DFT results

Formula; Method; Result
Pm-3m NiAl(110) on P63/mmc K3P(10-10); r2SCAN+rVV10; "minimum distance across the interface d_min 3.05 Å; interface dipole barrier 2.88 eV"
Pbcn W2C(101) on Fm-3m Cs2SnCl6(111); r2SCAN+rVV10; "minimum distance across the interface d_min 2.47 Å; interface dipole barrier 0.48 eV"
Fd-3m YNi2(111) on R-3c Cr2O3(0001); r2SCAN+rVV10; "minimum distance across the interface d_min 2.20 Å; interface dipole barrier 0.370 eV"
rhombohedral Ti5Al2C3 (0001)/orthorhombic AlGaN2 (010) [wurtzite (10-10)]; r2SCAN+rVV10; "minimum distance across the interface d_min 2.04 Å; interface dipole barrier 0.788 eV"
fcc silver (100)/orthorhombic calcium scandate (001); r2SCAN+rVV10; "minimum distance across the interface d_min 2.20 Å; interface dipole barrier 0.845 eV"
orthorhombic zinc germanium nitride (010)/rhombohedral lanthanum aluminate (01-12); r2SCAN+rVV10; minimum distance across the interface d_min 1.83 Å
I41/amd YSi2(101) on P21/c Bi2O3(10-1); r2SCAN+rVV10; "minimum distance across the interface d_min 1.66 Å; interface dipole barrier 0.02 eV"
α-Pt2Si (100)/hexagonal SrAs (10-10); r2SCAN+rVV10; "minimum distance across the interface d_min 2.46 Å; interface dipole barrier 2.61 eV"
NaTl-type LiGa (110)/anti-bixbyite magnesium phosphide (110); r2SCAN+rVV10; "minimum distance across the interface d_min 2.45 Å; interface dipole barrier 0.46 eV"
delafossite PtCoO2 (01-12)/orthorhombic AgCu2PS4 (110); r2SCAN+rVV10; "minimum distance across the interface d_min 2.16 Å; interface dipole barrier 0.21 eV"
tetragonal trinickel phosphide (110)/monoclinic dicopper tin trisulfide (010); r2SCAN+rVV10; "minimum distance across the interface d_min 2.18 Å; interface dipole barrier -0.114 eV"
P63/mmc Ti(0001) on C2/m Al2O3(100); r2SCAN+rVV10; "minimum distance across the interface d_min 2.08 Å; interface dipole barrier 1.92 eV"
α-Ti3AlC2 (0001)/orthorhombic aluminum tetraoxycarbide (110); r2SCAN+rVV10; "minimum distance across the interface d_min 2.09 Å; interface dipole barrier 0.92 eV"
rhombohedral PdCoO2 (01-12)/wurtz-stannite Cu2HgSiSe4 (010); r2SCAN+rVV10; "minimum distance across the interface d_min 2.00 Å; interface dipole barrier 0.28 eV"
hexagonal chromium aluminum carbide (0001)/cubic magnesium aluminate (111); r2SCAN+rVV10; "minimum distance across the interface d_min 2.04 Å; interface dipole barrier 4.51 eV"
P63/mmc AuSn(10-11) on P4/nmm LaOBr(001); r2SCAN+rVV10; "minimum distance across the interface d_min 3.06 Å; interface dipole barrier 0.27 eV"
Pm-3m MgPd(110) on P-4m2 Si3Ge(112) [diamond structure (110)]; r2SCAN+rVV10; "minimum distance across the interface d_min 2.40 Å; interface dipole barrier -0.756 eV"
silica (110) (I-42d)/rhombohedral Sb2Te2Se (0001); r2SCAN+rVV10; minimum distance across the interface d_min 2.59 Å
Pa-3 PdSb2(100) on P42/mnm ZnF2(110); r2SCAN+rVV10; "minimum distance across the interface d_min 2.83 Å; interface dipole barrier -1.60 eV"
cubic lutetium monosulfide (100)/perovskite calcium stannate (001); r2SCAN+rVV10; "minimum distance across the interface d_min 1.97 Å; interface dipole barrier -0.964 eV"
P63/m Nb3S4(10-10) on P21/m TiS3(10-1); r2SCAN+rVV10; "minimum distance across the interface d_min 2.54 Å; interface dipole barrier -1.17 eV"
tetragonal yttrium disilicide (103)/rhombohedral KSmS2 (10-14); r2SCAN+rVV10; "minimum distance across the interface d_min 2.26 Å; interface dipole barrier 1.21 eV"
cubic scandium trialuminide (111)/trigonal lanthanum oxide (0001); r2SCAN+rVV10; "minimum distance across the interface d_min 1.92 Å; interface dipole barrier 2.20 eV"
P-3m1 SiTe2(0001) on P-3m1 PtS2(0001); r2SCAN+rVV10; "minimum distance across the interface d_min 3.57 Å; interface dipole barrier -0.38 eV"